Simulation summary

According to DFT (r2SCAN), Zr3Rh2Pd [P4/mmm] has a permittivity at 633 nm (ε1) of -6.7 and a permittivity at 633 nm (ε2) of 9.9.